DFT results

Within r2SCAN+U, a neutral vacancy on the oxygen sublattice in fresnoite-type Ba2VSi2O8 (site 2a at 0 0 0.77, O-rich) is found to have a formation energy E_f of 4.36 eV.

Within r2SCAN, a neutral vacancy on the oxygen sublattice in pyrochlore Pb2Gd2O7 (O-rich) is found to have a formation energy E_f of 2.11 eV.

Within r2SCAN, a neutral cesium-on-gold antisite defect in orthorhombic Au1 Cs1 Te1 in Pmma, no. 51 (24-atom cell, from the pure elements) is found to have a formation energy E_f of -0.37 eV.

Within r2SCAN, a neutral vacancy on the terbium sublattice in rhombohedral Ce1 Se3 Tb1 in R3c, no. 161 (Tb-rich) is found to have a formation energy E_f of 5.55 eV.

Within HSE06, a neutral strontium-on-barium antisite defect in tetragonal Ag2 Ba2 Sr1 in P4/mbm, no. 127 (30-atom cell, from the pure elements) (remark: doubtful: it includes the strain energy of another functional's geometry) is found to have a formation energy E_f of -0.02 eV.

A neutral vacancy on the cobalt sublattice in orthorhombic Co1 Si1 Zr1 in Pnma, no. 62 (Co-rich) was studied in r2SCAN, where its formation energy E_f equals 1.86 eV.

A neutral vacancy on the strontium sublattice in tetragonal In1 Pt4 Sr2 Zn3 in P-4m2, no. 115 (30-atom cell, from the pure elements) was studied in r2SCAN+SOC (remark: doubtful: it includes the strain energy of another functional's geometry), where its formation energy E_f equals 3.85 eV.

Within HSE06, a neutral vacancy on the yttrium sublattice (next to 3 S and 3 Se) in triclinic S3 Se2 Y6 in P-1, no. 2 (33-atom cell, from the pure elements) (remark: doubtful: it includes the strain energy of another functional's geometry) is found to have a formation energy E_f of 1.39 eV.

The neutral selenium self-interstitial in tetragonal Ca5 Se4 Te1 in I4/m, no. 87 (30-atom cell, from the pure elements) was studied in HSE06 (remark: doubtful: it includes the strain energy of another functional's geometry), where its formation energy E_f equals 1.68 eV.

A neutral vacancy on the selenium sublattice (next to 2 Cd, 1 Hg and 1 Zn) in monoclinic Cd1 Hg1 Se4 Zn2 in Pm, no. 6 (32-atom cell, from the pure elements) was studied in AM05 (remark: doubtful: it includes the strain energy of another functional's geometry), where its formation energy E_f equals 1.53 eV.

A neutral vacancy on the mercury sublattice (site 2 of 3) in monoclinic Hg3 Se5 Zn2 in Cm, no. 8 (30-atom cell, from the pure elements) was studied in PBEsol (remark: doubtful), where its formation energy E_f equals 1.93 eV.

Within r2SCAN, a neutral Y vacancy in YCo2B2 in I4/mmm (Y-rich) is found to have a formation energy E_f of 4.53 eV.

A neutral vacancy on the iron sublattice in orthorhombic Al2 Fe1 in Fddd, no. 70 (48-atom cell, Fe-rich) was studied in LDA (remark: doubtful: it includes the strain energy of another functional's geometry), where its formation energy E_f equals 2.45 eV.

A neutral vacancy on the manganese sublattice (next to 4 Nb and 4 Ti) in tetragonal Mn3 Nb1 Ti2 in P4/mmm, no. 123 (24-atom cell, from the pure elements) was studied in vdW-DF (remark: doubtful: it includes the strain energy of another functional's geometry), where its formation energy E_f equals 1.89 eV.

A neutral vacancy on the tin sublattice (site 1 of 5) in trigonal C3 Ge2 Sn5 in P3m1, no. 156 (30-atom cell, from the pure elements) was studied in PBEsol, where its formation energy E_f equals 3.68 eV.

A neutral vacancy on the tantalum sublattice (next to 3 C and 3 N) in trigonal C1 N1 Nb1 Ta1 in P3m1, no. 156 (48-atom cell, from the pure elements) was studied in HSE06 (remark: doubtful: it includes the strain energy of another functional's geometry), where its formation energy E_f equals 3.89 eV.

A neutral lead-on-bismuth antisite defect in rhombohedral Bi2 Pb1 S4 in R-3m, no. 166 (28-atom cell, from the pure elements) was studied in BEEF-vdW (remark: doubtful: it includes the strain energy of another functional's geometry), where its formation energy E_f equals 0.44 eV.

A neutral In vacancy in Zr7In3N2 in Cmmm (In-rich) was studied in PBEsol, where its formation energy E_f equals 3.03 eV.

A neutral vacancy on the magnesium sublattice in tetragonal Mg1 O6 Zn5 in P-4m2, no. 115 (48-atom cell, from the pure elements) was studied in r2SCAN, where its formation energy E_f equals 8.44 eV.

Within PBEsol, a neutral titanium-on-aluminum antisite defect in hexagonal Al3 Co2 Ti3 in P-62m, no. 189 (24-atom cell, from the pure elements) is found to have a formation energy E_f of 1.43 eV.

Within r2SCAN+rVV10, a neutral vacancy on the tellurium sublattice in rhombohedral Ru2 S3 Te1 in R3, no. 146 (Te-rich) is found to have a formation energy E_f of 3.24 eV.

Within HSE06, a neutral vacancy on the phosphorus sublattice in triclinic Ba2 Hg1 P1 Sb1 in P-1, no. 2 (30-atom cell, from the pure elements) (remark: doubtful: it includes the strain energy of another functional's geometry) is found to have a formation energy E_f of 1.85 eV.

Within HSE06, a neutral lanthanum-on-aluminum antisite defect in orthorhombic Al1 La2 Ru2 in Immm, no. 71 (35-atom cell, from the pure elements) (remark: doubtful: it includes the strain energy of another functional's geometry) is found to have a formation energy E_f of 1.02 eV.

Within r2SCAN, a neutral vacancy on the yttrium sublattice in orthorhombic Ca1 S4 Y2 in Pnma, no. 62 (site 4c at 0.35 0.25 0.3, Y-rich) is found to have a formation energy E_f of 9.39 eV.